Cd<sub>3</sub>MnS<sub>2</sub>Se<sub>2</sub> (No. 12) by vdW-DF2 (remark: another spin order may be lower) => net magnetic moment 4.83 μB per formula unit
Ba3Al3Si2 (Cmcm) by DFT (r2SCAN) => net magnetic moment per formula unit 0.00 μB
Ca<sub>2</sub>AlRhO<sub>6</sub> (No. 12) by DFT (r2SCAN) => magnetic moment per formula unit 2.0 μB
LiMgAs (No. 129) by r2SCAN+rVV10 => total spin moment 0.00 μB per formula unit
Tc9Al8Ge10 (Pmm2) by DFT (r2SCAN) => net moment per formula unit 0.00 μB
WAl4 (Cm) by r2SCANh => total magnetic moment 0.1 μB per formula unit
K<sub>2</sub>NbSe<sub>3</sub> (No. 12) by r2SCAN+rVV10 (remark: the magnetic order is undecided) => total magnetic moment per formula unit 1.00 μB
epsilon-iron monosilicide by optB86b-vdW => total magnetic moment 0.00 μB per formula unit
PdFe (Pm-3m) by AM05 (remark: not the ground state) => magnetic moment 3.41 μB/formula unit
Ba7ScTa16O48 (Cm) by B3LYP (remark: the magnetic order is undecided) => net moment per formula unit 1.00 μB
CuMgBeAlS4 (P21/c) by DFT (r2SCAN) => total spin moment per formula unit 0.00 μB
KV<sub>2</sub>S<sub>2</sub>O (No. 123) by hybrid DFT (HSE06) => total magnetic moment 0.00 μB per formula unit
HfV<sub>3</sub>O<sub>8</sub> (No. 115) by AM05 (remark: another spin order may be lower) => magnetic moment per formula unit 3.0 μB
Li<sub>2</sub>Cu<sub>5</sub>Zn<sub>5</sub> (No. 156) by DFT (r2SCAN) => magnetic moment 0.00 μB per formula unit
KICl2 (R-3m) by DFT (r2SCAN) => net moment 0.00 μB/formula unit
NaBeAs (P63/mmc) by r2SCAN+rVV10 => total spin moment 0.00 μB/formula unit
K<sub>3</sub>Bi<sub>3</sub>Ti<sub>4</sub>V<sub>2</sub>O<sub>18</sub> (No. 3) by DFT (r2SCAN) => net moment per formula unit 0.00 μB
Zn<sub>3</sub>BeS<sub>4</sub> (No. 121) by r2SCAN+rVV10 => net moment per formula unit 0.00 μB
arsenic triiodide (No. 148) by rev-vdW-DF2 => magnetic moment per formula unit 0.00 μB
Li<sub>2</sub>(N<sub>3</sub>)Cl (No. 72) by DFT-PBE => magnetic moment 0.00 μB per formula unit
Sc2Se3 (R-3c) by r2SCAN+rVV10 => total magnetic moment 0.00 μB per formula unit
RuNb<sub>3</sub>O<sub>10</sub> (No. 139) by DFT (r2SCAN) => total spin moment per formula unit 0.00 μB
platinum silicide (No. 198) by DFT (r2SCAN) => total spin moment 0.00 μB/formula unit
Fe<sub>6</sub>AlGaB (No. 174) by MS-B86bl (remark: another spin order may be lower) => net moment per formula unit 13.51 μB
AgAu2Br3 (Cmme) by vdW-DF-cx => net magnetic moment 0.00 μB/formula unit
Zr<sub>5</sub>Pb<sub>3</sub>Te (No. 193) by DFT (r2SCAN) => total spin moment 0.00 μB/formula unit
scheelite-type praseodymium orthovanadate by DFT (r2SCAN) (remark: 4f moments left out) => magnetic moment per formula unit 0.00 μB
FeCoPtPdNi<sub>8</sub> (No. 6) by revPBE (remark: another spin order may be lower) => magnetic moment 10.67 μB per formula unit
CaMoAsO<sub>6</sub> (No. 149) by PBEsol+U (remark: another spin order may be lower) => net moment 1.00 μB per formula unit
CoNiAl<sub>2</sub> (No. 123) by DFT-PBEsol => magnetic moment per formula unit 0.49 μB
VWCr2 (Pmma) by DFT (r2SCAN) => net moment per formula unit 0.00 μB
Co<sub>5</sub>CuAl<sub>4</sub> (No. 123) by rVV10 (remark: another spin order may be lower) => net moment per formula unit 0.71 μB